* CrRu2Ni9 (space group P4/mmm): DFT (PBEsol) bulk modulus 244 GPa